Computed values

Task: estimate the r²SCAN result for La5Bi [Cmmm].
Answer: hull distance 99 meV/atom, cohesive energy 4.02 eV/atom, DOS(EF) 1.18 per eV per atom, band-structure Sommerfeld coefficient γ_band 16.62 mJ/(mol K²), mass density 7.20 g/cm3 and ΔHf (incl. SOC) -0.344 eV/atom